compound, space group, system, method, result
PuTlI4, "C2/m, No. 12", -, r2SCAN+rVV10, ΔEf -1.16 eV/atom
PdSc3N, "Pm-3m, No. 221", -, DFT-r2SCAN, μ0M 0.18 T; spin polarization at the Fermi level 23 %
Pbca ZnAs (010) covered by Fm-3m Na2O (110), -, -, r2SCAN+rVV10, work of separation 0.97 J m-2; shortest nearest-neighbour distance across the interface 1.86 Å; interface dipole Δ -1.92 eV
CdPSe2S, "C2/m, No. 12", -, r2SCAN+rVV10, occupied S 3p band center relative to the valence band maximum -2.93 eV
CoRhMnHf, "F-43m, No. 216", -, DFT-PBEsol, density of states within about 0.2 eV of the Fermi energy 0.531 states/eV per atom; average electron speed at the Fermi level 3.112 10⁵ m/s; spin polarisation near the Fermi level 3.40 %; GH 60.18 GPa; modulus of elasticity (Hill average) 162.9 GPa; elastic modulus C11 228.3 GPa
InAuTe4, "C2/m, No. 12", -, DFT-r2SCAN, lowest q = 0 optical phonon frequency ν_opt (minus sign if imaginary) -32.78 cm-1
HfLi2Sr2Se5, "C2/m, No. 12", -, DFT-r2SCAN, volume per atom 24.5 Å³/atom
AlInCu2Se3S (010), "P1, No. 1", "Se termination above In, from the bulk band edges", DFT-HSE06, surface electron affinity χ 4.21 eV
La4CBi2, "I4/mmm, No. 139", -, r2SCAN+rVV10, volume-normalised absorption cross-section of a small spherical particle in water over 400–700 nm 13 μm²/μm³; volume-normalised absorption cross-section of a small spherical particle in water over 700–1350 nm 10 μm²/μm³
LaCuON, P4/nmm, -, DFT-HSE06, maximum magnitude of the atomic-sphere moment μ(Cu) 0.47 μB; maximum magnitude of the atomic-sphere moment μ(N) 0.45 μB
TlHBr2, "I4/mcm, No. 140", -, DFT-PBEsol, K0 18 GPa
CoFeTa4O12, Cmmm, at 600 K, r2SCAN+U, "κL ∥ a (within one 100 nm grain) 2.9 W/m-K; lattice thermal conductivity along the b axis within a single 100 nm grain 2.9 W/m-K; single-grain lattice thermal conductivity κl (c axis, 100 nm grain) 2.5 W/m-K"